Formula & Space group & System & Theory & Frequency of the lowest Γ-point optical mode (negative values denote imaginary frequencies) [cm-1] \\
\hline
Au₈Bi₂Sb & #12 & - & PET-MAD-S 1.6 (machine-learned potential) & 24.88 \\
hcp Ag & #194 & +6.75% [0001]/[112̄0] shear strain & DFT-PBEsol & 62.14 \\